Within PET-OMat-S (machine-learned potential), neutral antisite Sn on the Ge sublattice (SnGe) (site 1 of 5) in ordered Sn$_{0.25}$Ge$_{0.625}$Si$_{0.125}$ (Pmm2) (32-atom cell, chemical potentials of the pure elements) is found to have a formation energy of 0.20 eV.
Within r2SCAN+SOC, Sn$_2$RaCl$_6$ (C2/m) is found to have a valence spin splitting of 0.00 meV, a valence spin splitting coefficient α of 0.00 eV Å, a conduction spin splitting of 0.00 meV and a conduction spin splitting coefficient α of 0.00 eV Å.
Mn$_4$MgCu$_3$O$_{12}$ (Im-3) was studied in HSE06, where its sizes of the largest moments within atomic spheres (Mn) equals 2.59 μB and its sizes of the largest moments within atomic spheres (Cu) equals 0.71 μB.
BiMgBaH(101) (P4/nmm) was studied in r2SCAN, where its surface energy equals 0.54 J/m².
ScRbC$_2$S$_6$ (R-3) was studied in r2SCAN, where its mean electronic relative permittivity equals 4.757 and its long-wavelength refractive index (mean over directions) equals 2.181.
TiTaW3 (Cm) was studied in r2SCAN, where its electrons per atom (filled shells, Ti 3d) equals 2.9, its band centre from the Fermi level (filled shells, Ti 3d) equals -1.51 eV, its electrons per atom (filled shells, Ta 5d) equals 4.0, its band centre from the Fermi level (filled shells, Ta 5d) equals -2.24 eV, its electrons per atom (filled shells, W 5d) equals 5.0 and its band centre from the Fermi level (filled shells, W 5d) equals -2.25 eV.
Within SOGGA11, Zn$_3$Ag$_5$ (P4/mmm) is found to have a volume of 17.5 Å³ per atom.
An Al substitutional on Zr (AlZr) in ordered Hf$_{0.25}$Zr$_{0.75}$O$_2$ (I-42m) (2b position, fractional coordinates 0, 0, 0.5) was studied in r2SCAN with HSE06 band edges, where its transition level above valence band (+3/+2) equals 0.93 eV, its transition level below conduction band (+3/+2) equals 4.90 eV, its transition level above valence band (+2/+1) equals 1.11 eV, its transition level below conduction band (+2/+1) equals 4.71 eV, its transition level above valence band (+1/-1) equals 1.39 eV and its transition level below conduction band (+1/-1) equals 4.44 eV.